DFT results

| Crystal | Symmetry | experiment | Theory | Result |
|---|---|---|---|---|
| NaInS2 | R-3m | - | PBEsol, harmonic | ratio of the lowest phonon gap's upper edge to its lower (1 if there is no gap) by PBEsol 1; zero-point energy by PBEsol 32.4 meV per atom; vibrational entropy at 298 K by PBEsol 130.4 J/(mol K); harmonic heat capacity at 298 K by PBEsol 93.2 J/(mol K) |
| Li$_2$CoO$_2$F | P$\bar{3}$m1, No. 164 | - | r²SCAN+U, harmonic | ratio of the lowest phonon gap's upper edge to its lower (1 if there is no gap) by r2SCAN+U 1; zero-point energy by r2SCAN+U 74.8 meV per atom; vibrational entropy at 298 K by r2SCAN+U 84.0 J/(mol K) |
| CaCu$_3$V$_4$O$_{12}$ | Im$\bar{3}$, No. 204 | - | PBEsol+DMFT at 600 K | magnetic ions' share of the states at the poorer edge of the gap by DMFT, taken as 0 if there is no gap or a wide band sets it 0.0 %; electronic heat capacity coefficient by DMFT 118 mJ/(mol K²) |
| CaSe | P63/mmc | CaSe (Fm-3m): heat capacity 11.5 cal/(mol K) (298.15 K) | PET-OMAD-S (machine-learned potential) | lowest optical phonon at the zone centre (negative if imaginary) 82.83 cm⁻¹; mean linear thermal expansion coefficient at 300 K 12.95 10⁻⁶/K; thermal expansion coefficient across the c axis at 300 K 12.52 10⁻⁶/K; thermal expansion coefficient along the c axis at 300 K 13.80 10⁻⁶/K; mean Grüneisen parameter at 300 K 1.174; heat capacity at constant pressure at 300 K 48.20 J/(mol K) |